Calculated properties

MoGeC2 in #160 / PET-MAD-S 1.6 (machine-learned potential) / unit cell volume (hexagonal axes, 12 atoms) 149.5 Å³